Computed values

When RbNbO3 (rubidium niobate) (P4mm, No. 99) is calculated with PET-MAD-S 1.6 (machine-learned potential), the unit cell volume (Z = 1) is 81.55 Å³.
We ran r2SCAN on Ba4Cu2O4IClBr2 (Amm2) and found that its volume of the unit cell is 665.9 Å³ and its number of formula units Z is 2.